Simulation summary

At the PBEsol+DMFT at 600 K with a fixed double counting level, Zr₂Ru₅Si₃ (R-3m, no. 166) (double counting: fixed, bands: pbesol, kelvin: 600) shows a smaller of the magnetic-ion shares of the valence and conduction band edge states in DMFT, taken as 0 when no gap exists or a wide band sets it of 0.00 %.

According to r²SCAN+DMFT at 600 K with a fixed double counting, CaMn₂Ge₂ (I4/mmm, no. 139) has a smaller of the magnetic-ion shares of the valence and conduction band edge states in DMFT, taken as 0 when no gap exists or a wide band sets it of 0.00 % and a DMFT average long-lived local moment per Mn atom of 3.05 Bohr magnetons.

At the r²SCAN+DMFT at 600 K with a fixed double counting level, La₄Mn₃AlSi₄B₁₂ (C222, no. 21) (double counting: fixed, kelvin: 600) shows a smaller of the magnetic-ion shares of the valence and conduction band edge states in DMFT, taken as 0 when no gap exists or a wide band sets it of 0.00 %.

According to PBEsol+DMFT at 600 K, pyrophanite (MnTiO3) (R-3) has a smaller of the magnetic-ion shares of the valence and conduction band edge states in DMFT, taken as 0 when no gap exists or a wide band sets it of 1 %.

At the r²SCAN+DMFT at 600 K with a fixed double counting level, Ca3Y7Co9RuC10 (P2) (double counting: fixed, bands: r2scan, kelvin: 600) shows a smaller of the magnetic-ion shares of the valence and conduction band edge states in DMFT, taken as 0 when no gap exists or a wide band sets it of 0.00 %.

According to r²SCAN+DMFT at 600 K, VSe₅ (C2, no. 5) (double counting: following, bands: r2scan, kelvin: 600) has a smaller of the magnetic-ion shares of the valence and conduction band edge states in DMFT, taken as 0 when no gap exists or a wide band sets it of 56 %.

At the PBEsol+DMFT at 600 K level, K2NiF4-type Ba₂RuO₄ (I4/mmm, no. 139) shows a smaller of the magnetic-ion shares of the valence and conduction band edge states in DMFT, taken as 0 when no gap exists or a wide band sets it of 0.00 %.

At the PBEsol+DMFT at 600 K with a fixed double counting level, Fe₅Ni₇ (P4/mmm, no. 123) (double counting: fixed, bands: pbesol, kelvin: 600) shows a smaller of the magnetic-ion shares of the valence and conduction band edge states in DMFT, taken as 0 when no gap exists or a wide band sets it of 0.00 %.

According to PBEsol+DMFT at 600 K with a fixed double counting, CaCoBH (P4/nmm, no. 129) has a smaller of the magnetic-ion shares of the valence and conduction band edge states in DMFT, taken as 0 when no gap exists or a wide band sets it of 0.00 %.

At the PBEsol+DMFT at 600 K with a fixed double counting level, Nb₅Ga₃ (I4/mcm, no. 140) (double counting: fixed, bands: pbesol, kelvin: 600) shows a smaller of the magnetic-ion shares of the valence and conduction band edge states in DMFT, taken as 0 when no gap exists or a wide band sets it of 0.00 %.

According to PBEsol+DMFT at 600 K with a fixed double counting, Mn4Co5Ga (P4/mmm) has a smaller of the magnetic-ion shares of the valence and conduction band edge states in DMFT, taken as 0 when no gap exists or a wide band sets it of 0.00 % and a DMFT average long-lived local moment per Mn atom of 3.28 Bohr magnetons.

At the PBEsol+DMFT at 600 K with no U on the anions level, FeSbO₂F₂ (C2/c, no. 15) (double counting: following, bands: pbesol, kelvin: 600) shows a smaller of the magnetic-ion shares of the valence and conduction band edge states in DMFT, taken as 0 when no gap exists or a wide band sets it of 23 %.

According to PBEsol+DMFT at 600 K with a fixed double counting, L12 FeNi₃ (Pm-3m, no. 221) has a smaller of the magnetic-ion shares of the valence and conduction band edge states in DMFT, taken as 0 when no gap exists or a wide band sets it of 0.00 % and a DMFT average long-lived local moment per Fe atom of 2.56 Bohr magnetons.

According to r²SCAN+DMFT at 600 K with a fixed double counting, Mn5Ge (Cmmm) has a smaller of the magnetic-ion shares of the valence and conduction band edge states in DMFT, taken as 0 when no gap exists or a wide band sets it of 0.00 %.

According to r²SCAN+DMFT at 300 K with a fixed double counting, Co₂Rh₃ (P-3m1, no. 164) (double counting: fixed, bands: r2scan, kelvin: 300) has a smaller of the magnetic-ion shares of the valence and conduction band edge states in DMFT, taken as 0 when no gap exists or a wide band sets it of 0.00 %.

According to r²SCAN+DMFT at 600 K with a fixed double counting, Fe₁₄ZnGe (Cmmm, no. 65) has a smaller of the magnetic-ion shares of the valence and conduction band edge states in DMFT, taken as 0 when no gap exists or a wide band sets it of 0.00 % and a DMFT average long-lived local moment per Fe atom of 1.63 Bohr magnetons.